two-layer CdInGaS$_4$ slab | r2SCAN+rVV10 | normal stiffness: 45.2 GPa/nm | shear stiffness: 8.75 GPa/nm | gap between the layers' outermost nuclei: 3.05 Å
2L-MgCl$_2$ (SG 164) | r2SCAN+rVV10 (remark: this method failed a lab check: normal stiffness) | normal stiffness: 40.9 GPa/nm